Nb3Mo3PbGe (space group R3, rhombohedral) | PBEsol | DOS within ~0.4 eV of EF 0.472 states/eV per atom
AlB2-type NbB2 (space group P6/mmm) | PBEsol | DOS within ~0.4 eV of EF 0.339 states/eV per atom
Sr2LaRh (space group Cm, monoclinic), neutral interstitial lanthanum, calculated in a cell of 36 atoms | PBEsol | DOS within ~0.4 eV of EF 0.885 states/eV per atom
Ti2Cr2CN3 (space group Cmm2, orthorhombic) | PBEsol | DOS within ~0.4 eV of EF 0.533 states/eV per atom | maximum atom-resolved spin moment 1.967 μB
La5Si3O (space group P6_3/mcm, hexagonal), sulfur-for-oxygen substitution, 1 of 4 replaced | AM05 | DOS within ~0.4 eV of EF 0.669 states/eV per atom
NiPdIn2 (space group Pmm2, orthorhombic), biaxially strained by -1% in the (001) plane | PBEsol | DOS within ~0.4 eV of EF 0.404 states/eV per atom | energy difference ΔE with respect to the unstrained lattice 2.119 meV per atom | average in-plane normal stress (+ tensile, − compressive) -2.156 GPa
Fe5CoPd2Ni2 (space group P4/mmm, tetragonal), manganese-for-iron substitution (next to 4 Co, 4 Fe and 4 Ni), dopant: Mn, 20% | HSE06 | DOS within ~0.4 eV of EF 0.341 states/eV per atom | near-EF spin polarization -41.07 % | total spin magnetic moment of the cell 20.54 μB | maximum atom-resolved spin moment 3.741 μB
ScPt2Zn2Ga2 (space group R-3m, rhombohedral), neutral gallium on the platinum site, calculated in a cell of 28 atoms | HSE06 | DOS within ~0.4 eV of EF 0.317 states/eV per atom
Cd2Sn2HgTe5 (space group P-1, triclinic) | vdW-DF2 | DOS within ~0.4 eV of EF 0.287 states/eV per atom
Y6Ag3AuIn2 (space group I4mm) | optB86b-vdW | DOS within ~0.4 eV of EF 0.813 states/eV per atom
NbVNi (space group Amm2, orthorhombic) | BEEF-vdW | DOS within ~0.4 eV of EF 1.167 states/eV per atom
TaNb5C3Se6 (space group Cm, monoclinic) | HSE03 | DOS within ~0.4 eV of EF 0.210 states/eV per atom
FeTi2S4 (space group Fd-3m), at 6 GPa | r2SCAN | DOS within ~0.4 eV of EF 0.672 states/eV per atom | near-EF spin polarization 3.85 % | maximum atom-resolved spin moment 2.585 μB
SrCoPdO6 (space group P-31m), +1% uniaxial strain along [0001] | PBEsol (remark: doubtful: a missing or small moment may come from starting with too little spin, or none) | DOS within ~0.4 eV of EF 0.689 states/eV per atom | near-EF spin polarization -19.39 %
Ta3B2 (space group P4/mbm, tetragonal), indium-for-tantalum substitution (12-fold site), 1 of 18 replaced | HSE06 | DOS within ~0.4 eV of EF 0.230 states/eV per atom
Mo10B5C (space group Cmme, orthorhombic), pair in the middle configuration | HSE06 | DOS within ~0.4 eV of EF 0.439 states/eV per atom
ScPtPd2 (space group P4/mmm) | r2SCAN+SOC | DOS within ~0.4 eV of EF 0.668 states/eV per atom
In4SiS3 (space group Cmmm, orthorhombic) | HISS+SOC | DOS within ~0.4 eV of EF 0.245 states/eV per atom
Sc3CoAg2 (space group Cmmm), +2.4% biaxial strain in the (001) plane | HSE06 | DOS within ~0.4 eV of EF 0.562 states/eV per atom | energy difference ΔE with respect to the unstrained lattice 8.179 meV per atom | average in-plane normal stress (+ tensile, − compressive) 2.926 GPa
Ca2Co4B4ON (space group Cmmm, orthorhombic) | BEEF-vdW | DOS within ~0.4 eV of EF 0.572 states/eV per atom
Zn12In (space group C2/m, monoclinic), neutral indium on the zinc site (site 3 of 3), calculated in a cell of 26 atoms | HSE06 | DOS within ~0.4 eV of EF 0.267 states/eV per atom
MgFePd6 (space group Fmm2, orthorhombic) | r2SCAN | DOS within ~0.4 eV of EF 0.733 states/eV per atom | near-EF spin polarization -33.55 % | maximum atom-resolved spin moment 3.531 μB
In2BPBi2 (space group I-4m2, tetragonal) | LDA | DOS within ~0.4 eV of EF 0.252 states/eV per atom
TiSi2 (space group P3_212, trigonal), iridium-for-titanium substitution, 1 of 9 replaced | PBEsol | DOS within ~0.4 eV of EF 0.364 states/eV per atom